DFT results

DFT-r2SCAN run on K2ZnF4 (space group I4/mmm) finished: high-frequency dielectric constant = 2.10, ionic dielectric constant = 5.15, refraction index = 1.45, n_max − n_min = 0.008, reflectance in the transparent region below the gap = 0.034, electronic polarizability = 6.84 Å³ per formula unit
r²SCAN+rVV10 run on K6TaAs4 (space group P63mc) finished: heat of formation = -0.61 eV atom⁻¹